Computed values

monoclinic Si2ON2 (C2/c, #15) / r2SCAN, averaged at 300 K / ⟨m_h*⟩: 1.65 m₀